DFT results

Tl₂HgBr₂ (thallium mercury bromide) (space group P2₁/m) / r2SCAN+rVV10 / distance to the convex hull 86 meV/atom / atomisation energy per atom 2.36 eV atom⁻¹ / theoretical density 7.66 g/cm^3 / DFT+SOC formation energy -0.603 eV atom⁻¹
antimonselite (diantimony triselenide), Sb vacancy, 4c site at fractional coordinates (0.03, 0.25, 0.17), growth optimized for forming this defect / r2SCAN+rVV10 with HSE06 band edges (remark: further charges may be stable) / E_form at the VBM (q = +1) 0.35 eV / E_form at the VBM (q = 0) 1.38 eV / E_form at the VBM (q = -1) 1.63 eV / E_form at the VBM (q = -2) 2.43 eV / E_form at the VBM (q = -3) 2.51 eV
Cs₂NaNi₃RhTe₆(0001) surface (space group R-3m), NM calculation / r2SCAN+rVV10 / E_surf 0.36 J/m^2
La₂Mg₁₆Rh intermetallic (space group R3m) / DFT (r2SCAN) / V_zz(Rh) 7.64 ×10²¹ V/m² / asymmetry parameter of the electric field gradient at Rh 0.00
Ba₂ZrRuO₆ (barium zirconium ruthenium oxide) (space group Fm-3m), Cu at infinite dilution / DFT (r2SCAN) (remark: it replaces Zr) / dissolution energy at saturation -0.41 eV / solute relaxation volume -0.8 Å³ per solute atom / solute magnetic moment 0.2 μ_B
P6₃/mmc PtSn(10-10) grown on P6₃/mmc silver aluminate (10-10) / r2SCAN+rVV10 (remark: this method failed a lab check: work of separation) / work of interfacial separation 0.96 J/m^2
Sc₂RuIr intermetallic (space group Fm-3m) / DFT (LDA) / density of states N(E) averaged over approximately E_F ± 0.2 eV 0.417 states/eV per atom / mean Fermi velocity ⟨v_F⟩ 7.831 10⁵ m/s
Ba₂LaInO₅ (barium lanthanum indium oxide) (space group Cmc2₁) / DFT (r2SCAN) / average volume per atom 17.6 Å^3/atom
Si₀.₄₃Se₀.₅₇ glass / DFT (r2SCAN) (remark: a learned potential made the glass) / static relative permittivity 6.524
ScTi₂Pt₉ intermetallic (space group P4/mmm) / DFT (r2SCAN) / compression modulus 244 GPa
BaHgF₄ (barium mercury fluoride) (space group C2/c) / DFT (r2SCAN) / average volume per atom 18.0 Å^3/atom
Ca₂La₂Pt₃ intermetallic (space group R-3m) / DFT (r2SCAN) / formation enthalpy -0.99 eV atom⁻¹
Y₂MgGa₃ intermetallic (space group Fmmm) / DFT (r2SCAN) / unscreened free-carrier plasma energy ħω_p 3.44 eV / smallest eigenvalue of the unscreened plasma frequency tensor 3.09 eV / lowest plasmon excitation energy 13.54 eV / solar absorptance at zero transmittance 45 % / visible light transmittance of a 10 nm film 21 % / hyperbolic spectral bandwidth Δ(ħω) 0.00 eV
Sr₂AgSn intermetallic (space group Fm-3m) / DFT (r2SCAN) / Ag 4d orbital occupancy per atom 9.9 / DOS-weighted average of E − E_F over occupied Ag 4d states -4.44 eV / Sn 5s orbital occupancy per atom 1.7 / DOS-weighted average of E − E_F over occupied Sn 5s states -6.73 eV / Sn 5p orbital occupancy per atom 4.1 / DOS-weighted average of E − E_F over occupied Sn 5p states -1.07 eV
C₁₁H₁₁Br₂N₂Sb (space group P2₁/m) / hybrid DFT (HSE06) / calculated E_g 2.80 eV
Y4GeO8 (space group Pnma), N on O's site, site 4c at 0.4 0.25 0.31 / r2SCAN with HSE06 band edges / emission linewidth at 300 K for electron capture by the 0 charge state 0.70 eV